Computed values

Calculations on ZnBeS₂ [R3m] with r2SCAN+rVV10 yield a net moment per formula unit of 0.00 μB.
With DFT (r2SCAN), we obtain for spinel CdAl₂O₄ [Fd3̄m] a magnetic moment of 0.00 μB/formula unit.